Simulation summary

DFT-r2SCAN run on Ti2Mn2Ir2GaGe (space group P-4m2) finished: max. atomic-sphere spin moment m_s = 3.56 μ_B, splitting between spin-up and spin-down bands averaged over the top 1 eV of filled states = 0.053 eV, mean spin splitting ⟨ΔE_s⟩ of the empty bands (lowest 1 eV) = 0.032 eV, maximum current spin polarization = 7 %, energy of the lowest competing magnetic order relative to the lowest altermagnetic order = 6.2 meV per magnetic atom